Within r2SCAN, La3PtAl3Ge2 (space group No. 189) is found to have a C11 of 79.6 GPa, a C12 of 76.3 GPa, a C13 of 56.9 GPa, a C33 of 167 GPa and a C44 of 73.6 GPa. A Sc-on-Ag antisite defect in delafossite AgScO2 (space group No. 166) was studied in r2SCAN with HSE06 band edges, where its ZPL (h⁺ capture at q = +1) equals 2.00 eV, its relaxation energy for hole capture in charge state +1 equals 0.41 eV, its average phonon energy for hole capture in charge state +1 equals 45 meV, its classical activation barrier to radiationless hole capture at a centre of charge +1 equals 1.56 eV, its free-to-bound emission peak (radiative hole capture, initial q = +1) equals 1.59 eV and its spectral width of the emission at T = 300 K (h⁺ capture, initial q = +1) equals 0.38 eV. InGaAs2(100) [zincblende (110)] on top of Sr2Nb2O7(010) was studied in r2SCAN+rVV10, where its ideal work of separation equals 0.80 J m-2, its shortest nearest-neighbor distance across the interface equals 2.33 Å and its interfacial dipole equals 0.93 eV. A Ru dopant on a Co site (next to 2 Co and 10 Cu) in Co2PtCu5 (space group No. 65) (1 out of 8) was studied in r2SCAN, where its density of states N(E) averaged over approximately EF ± 0.4 eV equals 0.581 states/eV per atom, its spin polarisation near the Fermi level equals -48.32 % and its highest spin moment of any atom equals 2.062 μB. Al on Zr's site in BaZrN2 (space group P4/nmm) was studied in r2SCAN with HSE06 band edges, where its zero-phonon line (ZPL) for electron capture at q = 0 equals 1.36 eV, its structural relaxation energy after a defect of charge 0 captures an electron equals 0.49 eV, its average phonon energy for electron capture in charge state 0 equals 43 meV, its lower bound on the Huang–Rhys factor S for electron capture in charge state 0 equals 11.4, its classical NMP barrier (e⁻ capture, initial charge state 0) equals 0.39 eV and its Eem (radiative e⁻ capture, initial charge 0) equals 0.87 eV. The (110) surface of Bi3Te2Se2 (space group C2/m) (4.2 Å film) was studied in r2SCAN, where its work function equals 4.59 eV. CaHf3N4 (space group No. 194) was studied in r2SCAN, where its theoretical SOC-corrected band gap equals 0.00 eV. ScZrSnC (space group No. 186) was studied in r2SCAN, where its energy below which phonons contribute half of the electrical resistivity at 77 K equals 12 meV. Pd3Pb2As (space group No. 36) was studied in r2SCAN, where its width of the hyperbolic region equals 0.00 eV and its interband ε2 averaged over 800–2500 nm equals 56. Within r2SCAN, BaPt2Cu3 (space group P6/mmm) is found to have a width of the hyperbolic region of 0.00 eV and an interband ε2 averaged over 800–2500 nm of 27. Within PET-OMat-S (machine-learned potential), Sc2NiAs (space group No. 38) (-3% equibiaxial strain in (001)) is found to have a softest optical mode frequency at q = 0 (negative if unstable) of 127.7 cm-1. Hf8NiCu3 (space group No. 123) was studied in TM (remark: doubtful: it includes the strain energy of another functional's geometry), where its enthalpy of formation equals -0.18 eV/atom. P63mc BeO(11-20) on R-3m BaTiF6(11-20) was studied in r2SCAN+rVV10, where its ideal work of separation equals 0.428 J m-2, its shortest nearest-neighbor distance across the interface equals 1.65 Å and its interfacial dipole equals 0.711 eV. amorphous Ge20Sb14Se66 was studied in r2SCAN+rVV10 (remark: a learned potential made the glass), where its electronic dielectric constant equals 6.93 and its static dielectric constant ε0 equals 11.9. CsSbS2 (space group No. 166) was studied in PBEsol, where its softest optical mode frequency at q = 0 (negative if unstable) equals 37.10 cm-1. Within HSE06, LiO (space group No. 187) is found to have a lattice parameter a of 3.101 Å, a c lattice constant of 3.941 Å, a crystallographic density Dx of 2.322 g/cm3 and a ⟨dNN⟩ of 1.774 Å. When LiO (P63/mmc) is measured, the density is 2.31 g/cm³. Within r2SCAN+rVV10, InSb(110) on top of CdAs2O6(10-11) is found to have an ideal work of separation of 0.82 J m-2, a shortest nearest-neighbor distance across the interface of 1.95 Å and an interfacial dipole of -1.08 eV. Within r2SCAN with HSE06 band edges, the TiRu/H-terminated diamond(001) metal-semiconductor junction (remark: this method failed its lab check) is found to have an Ec − EF at the interface of 4.87 eV and an EF − Ev at the interface of 0.43 eV. Within LDA, CaSn2Bi2 (10-11) (space group No. 166) (thickness t = 11.6 Å) (remark: doubtful: it includes the strain energy of another functional's geometry) is found to have a surface formation energy of 0.84 J m-2. MnTa2O6 (space group No. 136) was studied in r2SCAN+U, where its vib. free energy (50 K) equals 66 meV per atom, its vib. free energy (100 K) equals 64 meV per atom, its vib. free energy (200 K) equals 55 meV per atom, its vib. free energy (298 K) equals 38 meV per atom, its vib. free energy (600 K) equals -51 meV per atom and its vib. free energy (1000 K) equals -223 meV per atom. Sr5LaZn6 (space group No. 65) was studied in r2SCAN, where its G-modulus equals 20.8 GPa, its Young modulus equals 51.1 GPa, its Poisson's ratio ν equals 0.23, its crystallographic density Dx equals 4.67 g/cm3, its bulk modulus under hydrostatic loading equals 31.3 GPa and its AU equals 0.11. Within r2SCAN, ScZr9Al2 (space group No. 123) is found to have a C11 of 135 GPa, a C12 of 74.0 GPa, a C13 of 71.8 GPa, a C33 of 137 GPa, a C44 of 62.0 GPa and a C66 of 62.3 GPa. HfRuSi (space group No. 46) was studied in r2SCAN, where its intraband plasma frequency equals 2.40 eV, its √⟨v_F²⟩ equals 3.28 ×10⁵ m/s, its ρλ equals 31.4 ×10⁻¹⁶ Ω m², its minimum plasma energy ħω_p equals 1.38 eV, its largest principal plasma frequency equals 3.65 eV and its resistivity–mean free path product along the best axis equals 15.1 ×10⁻¹⁶ Ω m². C22H30Cl4N8Pd (space group No. 2) was studied in r2SCAN+rVV10 shifted to the HSE06 gap, where its refractive index at 589 nm nearly parallel to a* equals 1.61, its refractive index at 32° from [001] at a wavelength of 589 nm equals 1.74 and its n (λ = 589 nm, E at 31° to b) equals 1.81. Within r2SCAN + spin-orbit coupling, CoNiPd2 (space group No. 123) is found to have a spin magnetization of 0.80 T. Within r2SCAN shifted to the HSE06 gap, K2CmF6 (space group Immm) is found to have a refractive index n along [100] at λ = 589 nm of 1.57, an index of refraction for b-polarized light (589 nm) of 1.57 and a refractive index nc at 589 nm of 1.63. Within HSE06, Bi4(P2S6)3 (space group No. 14) is found to have a theoretical smallest valence-to-conduction band separation at the same k-point of 2.46 eV, a theoretical SOC-corrected band gap of 2.02 eV and a theoretical minimum direct band gap with spin-orbit coupling of 2.02 eV. CsEr6CI12 (space group R-3) was studied in r2SCAN+rVV10 shifted to the HSE06 gap (remark: 4f levels left out), where its theoretical onset–gap separation (E_onset − E_gap) equals 0.05 eV, its photon energy at which the direct absorption coefficient reaches 10 μm⁻¹ equals 1.01 eV, its 589 nm absorption coefficient due to k-conserving transitions equals 0.00 per μm and its limiting efficiency of a 0.5-micrometre-thick solar cell based on the direct absorption spectrum equals 19.0 %. Within r2SCAN+rVV10 shifted to the HSE06 gap, HfSnS3 (space group Pnma) is found to have a n(0) of 2.87, a high-frequency dielectric constant of 8.22, a refractive index at 589 nm of 3.24, a double refraction at long wavelengths of 0.079, a birefringence at 589 nm of 0.108 and a photon energy at which the direct absorption coefficient reaches 1 μm⁻¹ of 2.16 eV. Within r2SCAN+rVV10, CoMnSe2 (space group No. 115) (at a temperature of 300 K) is found to have a lattice thermal conductivity along the a axis within a single 100 nm grain of 3.8 W/(m K), a lattice thermal conductivity κL of an individual 100 nm crystallite along the b axis of 3.8 W/(m K) and a κL along c in a single 100 nm grain of 0.71 W/(m K). Within r2SCAN, CsNbS3 (space group No. 38) (remark: doubtful: it relaxed to a cell whose proportions differ from the given one's by over 8%) is found to have a volume per atom of 30.3 Å3/atom. Within r2SCAN, PrGaO3 (space group Pnma) is found to have an effective mass of electrons of 0.47 mₑ.